Computed values

Within r²SCAN+rVV10, BiSn2Y6Te3 (C2/m) is found to have an elastic constant C44 of 62.2 GPa, an elastic constant C55 of 31.5 GPa, an elastic constant C66 of 28.0 GPa, an elastic constant C15 of 15.7 GPa, an elastic constant C25 of -7.6 GPa and an elastic constant C35 of -6.2 GPa.

Within r2SCAN meta-GGA, GaZn2Rh4Mg (P4/mmm) is found to have an elastic constant C11 of 309 GPa, an elastic constant C12 of 100 GPa, an elastic constant C13 of 133 GPa, an elastic constant C33 of 262 GPa, an elastic constant C44 of 103 GPa and an elastic constant C66 of 68.4 GPa.

double perovskite NbLaCa2O6 was studied in r2SCAN meta-GGA, where its elastic constant C46 equals 3.5 GPa.

Sr3Pt4Zn7 (C2/m) was studied in r2SCAN meta-GGA, where its elastic constant C11 equals 100 GPa, its elastic constant C12 equals 58.6 GPa, its elastic constant C13 equals 40.2 GPa, its elastic constant C22 equals 111 GPa, its elastic constant C23 equals 62.6 GPa and its elastic constant C33 equals 112 GPa.

Within r2SCAN meta-GGA, Hf2AuC (P63/mmc) is found to have an elastic constant C11 of 287 GPa, an elastic constant C12 of 106 GPa, an elastic constant C13 of 114 GPa, an elastic constant C33 of 275 GPa and an elastic constant C44 of 40.2 GPa.

Within r2SCAN meta-GGA, ZnH4C4O4 (C2) is found to have an elastic constant C46 of 1.1 GPa.

Within r2SCAN meta-GGA, ZnSr2N2 (I4/mmm) is found to have an elastic constant C11 of 128 GPa, an elastic constant C12 of 33.0 GPa, an elastic constant C13 of 39.5 GPa, an elastic constant C33 of 184 GPa, an elastic constant C44 of 23.0 GPa and an elastic constant C66 of 50.3 GPa.

Within r2SCAN meta-GGA, Co3Ti5 (P4/mmm) is found to have an elastic constant C11 of 267 GPa, an elastic constant C12 of 71.9 GPa, an elastic constant C13 of 97.0 GPa, an elastic constant C33 of 220 GPa, an elastic constant C44 of 85.7 GPa and an elastic constant C66 of 70.5 GPa.

Within r2SCAN meta-GGA, FeNbGe (Amm2) is found to have an elastic constant C44 of 83.9 GPa, an elastic constant C55 of 121 GPa and an elastic constant C66 of 123 GPa.

Within r2SCAN meta-GGA, β-SnAg8Se6 is found to have an elastic constant C44 of 11.4 GPa, an elastic constant C55 of 17.7 GPa and an elastic constant C66 of 11.1 GPa.

Within r2SCAN meta-GGA, PtRh2Mg3 (Cmmm) is found to have an elastic constant C11 of 228 GPa, an elastic constant C12 of 66.1 GPa, an elastic constant C13 of 107 GPa, an elastic constant C22 of 228 GPa, an elastic constant C23 of 105 GPa and an elastic constant C33 of 169 GPa.

C9H12N2O3 (P-1) was studied in r²SCAN+rVV10, where its elastic constant C45 equals 1.5 GPa, its elastic constant C46 equals -3.3 GPa and its elastic constant C56 equals -1.9 GPa.

Within r2SCAN meta-GGA, AlLaCaO4 (I4mm) is found to have an elastic constant C11 of 283 GPa, an elastic constant C12 of 98.9 GPa, an elastic constant C13 of 132 GPa, an elastic constant C33 of 230 GPa, an elastic constant C44 of 103 GPa and an elastic constant C66 of 120 GPa.

Within r²SCAN+rVV10, Sr4P2O (Cmce) is found to have an elastic constant C44 of 34.7 GPa, an elastic constant C55 of 50.8 GPa and an elastic constant C66 of 32.4 GPa.

Within r2SCAN meta-GGA, Au3La2Sb (Fmmm) is found to have an elastic constant C11 of 92.8 GPa, an elastic constant C12 of 44.3 GPa, an elastic constant C13 of 49.7 GPa, an elastic constant C22 of 158 GPa, an elastic constant C23 of 88.7 GPa and an elastic constant C33 of 154 GPa.

Pd5Ba (P6/mmm) was studied in r2SCAN meta-GGA, where its elastic constant C11 equals 146 GPa, its elastic constant C12 equals 81.3 GPa, its elastic constant C13 equals 91.3 GPa, its elastic constant C33 equals 202 GPa and its elastic constant C44 equals 52.7 GPa.

In3Au2CuY2Ca (Amm2) was studied in r2SCAN meta-GGA, where its elastic constant C11 equals 98.0 GPa, its elastic constant C12 equals 62.9 GPa, its elastic constant C13 equals 62.5 GPa, its elastic constant C22 equals 137 GPa, its elastic constant C23 equals 49.5 GPa and its elastic constant C33 equals 134 GPa.

TiDyGe (P4/nmm) was studied in r2SCAN meta-GGA, where its elastic constant C11 equals 149 GPa, its elastic constant C12 equals 84.8 GPa, its elastic constant C13 equals 47.1 GPa, its elastic constant C33 equals 182 GPa, its elastic constant C44 equals 59.3 GPa and its elastic constant C66 equals 97.5 GPa.

Na2Mg(SeO4)2·2H2O (P-1) was studied in r2SCAN meta-GGA, where its elastic constant C45 equals 0.4 GPa, its elastic constant C46 equals -1.3 GPa and its elastic constant C56 equals 3.5 GPa.

Within r2SCAN meta-GGA, AlZnAg2 (Pmm2) is found to have an elastic constant C11 of 109 GPa, an elastic constant C12 of 98.2 GPa, an elastic constant C13 of 77.8 GPa, an elastic constant C22 of 106 GPa, an elastic constant C23 of 95.6 GPa and an elastic constant C33 of 165 GPa.

Within r2SCAN meta-GGA, Ti3Hf (Pmmn) is found to have an elastic constant C11 of 194 GPa, an elastic constant C12 of 73.9 GPa, an elastic constant C13 of 76.6 GPa, an elastic constant C22 of 191 GPa, an elastic constant C23 of 79.7 GPa and an elastic constant C33 of 184 GPa.

GaKAs2O7 (P-1) was studied in r2SCAN meta-GGA, where its elastic constant C45 equals -4.5 GPa, its elastic constant C46 equals -3.9 GPa and its elastic constant C56 equals -0.2 GPa.

In3ZnIr2Ca2 (Cm) was studied in r2SCAN meta-GGA, where its elastic constant C46 equals 2.3 GPa.

Within r2SCAN meta-GGA, Cu4Au5Zn4 (I4/m) is found to have an elastic constant C11 of 158 GPa, an elastic constant C12 of 121 GPa, an elastic constant C13 of 125 GPa, an elastic constant C33 of 155 GPa, an elastic constant C44 of 54.5 GPa and an elastic constant C66 of 32.8 GPa.